{"formula": "Li3Y3HfS8", "sg": "R-3m", "xc": "r2SCAN", "phonon free energy Fph(50 K) [meV/atom]": 37, "phonon free energy Fph(100 K) [meV/atom]": 34, "phonon free energy Fph(200 K) [meV/atom]": 19, "phonon free energy Fph(298 K) [meV/atom]": -6, "phonon free energy Fph(600 K) [meV/atom]": -126, "phonon free energy Fph(1000 K) [meV/atom]": -344}